Calculated properties

1. NaLiB$_{2}$C$_{2}$ (P$\bar{6}$m2, hexagonal), +1% uniaxial strain parallel to [0001]: DFT-PBEsol total energy per atom referenced to zero strain 0.470 meV/atom, σ (uniaxial, tension positive) 2.007 GPa
2. cubic AlP(110)/tetragonal ZnGeP$_{2}$(110) heterojunction, lattice match 4: DFT-HSE06 (remark: this method missed its lab check) valence-band edge of AlP above that of ZnGeP$_{2}$ -0.59 eV, conduction-band edge of AlP above that of ZnGeP$_{2}$ -0.19 eV